Simulation summary

* Al2O3-ZrO2 glass (36.1 mol% ZrO2, balance Al2O3): r²SCAN with HSE06's shift (remark: a learned potential made the glass) calculated Tauc gap 5.560 eV, refractive index at 633 nm 1.821
* Y2O3/B2O3-doped SiO2 glass (4.3 mol% Y2O3 and 2.7 mol% B2O3): r²SCAN with HSE06's shift (remark: a learned potential made the glass) calculated Tauc gap 7.031 eV, refractive index at 633 nm 1.519
* Al2O3-CaO glass (33.3 mol% Al2O3, balance CaO): r²SCAN with HSE06's shift (remark: a learned potential made the glass) calculated Tauc gap 5.294 eV, refractive index at 633 nm 1.719
* SiO2-Al2O3-P2O5 glass (25.2 mol% Al2O3 and 7.3 mol% P2O5, balance SiO2): r²SCAN with HSE06's shift (remark: a learned potential made the glass) calculated Tauc gap 6.647 eV, refractive index at 633 nm 1.536
* Te39Sb36Se25 glass: r²SCAN with HSE06's shift (remark: a learned potential made the glass; this method failed a lab check: Tauc gap, between like materials) calculated Tauc gap 0.887 eV
* WO3/Al2O3-doped SnO2 glass (15.2 mol% WO3 and 8.7 mol% Al2O3): r²SCAN with HSE06's shift (remark: a learned potential made the glass) calculated Tauc gap 3.30 eV, refractive index at 633 nm 2.012
* Se57As34In9 glass: r²SCAN with HSE06's shift (remark: a learned potential made the glass; this method failed a lab check: Tauc gap, between like materials) calculated Tauc gap 1.518 eV
* amorphous Si82B11Al7 oxide: r²SCAN with HSE06's shift (remark: a learned potential made the glass) calculated Tauc gap 7.810 eV, refractive index at 633 nm 1.471
* Ge43Te25Se24Si8 glass: r²SCAN with HSE06's shift (remark: a learned potential made the glass; this method failed a lab check: Tauc gap, between like materials) calculated Tauc gap 0.594 eV
* SiO2-B2O3-CaO glass (22.7 mol% B2O3 and 20.9 mol% CaO, balance SiO2): r²SCAN with HSE06's shift (remark: a learned potential made the glass) calculated Tauc gap 7.201 eV, refractive index at 633 nm 1.532
* TiO2-Ga2O3-Ta2O5 glass (23.6 mol% Ga2O3 and 3.8 mol% Ta2O5, balance TiO2): r²SCAN with HSE06's shift (remark: a learned potential made the glass) calculated Tauc gap 4.209 eV, refractive index at 633 nm 2.211
* Se53Sb28As14Ge5 glass: r²SCAN with HSE06's shift (remark: a learned potential made the glass; this method failed a lab check: Tauc gap, between like materials) calculated Tauc gap 1.265 eV
* Si0.9Ba0.1O0.41N glass: r²SCAN with HSE06's shift (remark: a learned potential made the glass) calculated Tauc gap 4.586 eV, refractive index at 633 nm 1.896
* amorphous Al80P20 oxide: r²SCAN with HSE06's shift (remark: a learned potential made the glass) calculated Tauc gap 6.235 eV, refractive index at 633 nm 1.601
* amorphous Sb32Ga28Te40: r²SCAN with HSE06's shift (remark: a learned potential made the glass; this method failed a lab check: Tauc gap, between like materials) calculated Tauc gap 0.624 eV
* HfO2-Al2O3-ZrO2 glass (22 mol% Al2O3 and 15.9 mol% ZrO2, balance HfO2): r²SCAN with HSE06's shift (remark: a learned potential made the glass) calculated Tauc gap 5.502 eV, refractive index at 633 nm 1.992
* Al2O3/GeO2-doped SiO2 glass (9.3 mol% Al2O3 and 8.7 mol% GeO2): r²SCAN with HSE06's shift (remark: a learned potential made the glass) calculated Tauc gap 6.291 eV, refractive index at 633 nm 1.493
* amorphous Si52Al48 oxynitride with 8% N: r²SCAN with HSE06's shift (remark: a learned potential made the glass) calculated Tauc gap 5.934 eV, refractive index at 633 nm 1.612
* amorphous Ge29Sb17Se30Te24: r²SCAN with HSE06's shift (remark: a learned potential made the glass; this method failed a lab check: Tauc gap, between like materials) calculated Tauc gap 0.731 eV
* Se57Sb33Ge10 glass: r²SCAN with HSE06's shift (remark: a learned potential made the glass; this method failed a lab check: Tauc gap, between like materials) calculated Tauc gap 1.313 eV
* La2O3-doped Ta2O5 glass (16 mol% La2O3): r²SCAN with HSE06's shift (remark: a learned potential made the glass) calculated Tauc gap 4.81 eV, refractive index at 633 nm 2.069
* amorphous B66Al24Ba10 oxide: r²SCAN with HSE06's shift (remark: a learned potential made the glass) calculated Tauc gap 6.927 eV, refractive index at 633 nm 1.561
* Ga2O3/Ta2O5-doped GeO2 glass (10.4 mol% Ga2O3 and 5.2 mol% Ta2O5): r²SCAN with HSE06's shift (remark: a learned potential made the glass) calculated Tauc gap 4.592 eV, refractive index at 633 nm 1.704
* Hf0.86La0.14O1.76N0.11 glass: r²SCAN with HSE06's shift (remark: a learned potential made the glass) calculated Tauc gap 4.563 eV, refractive index at 633 nm 2.155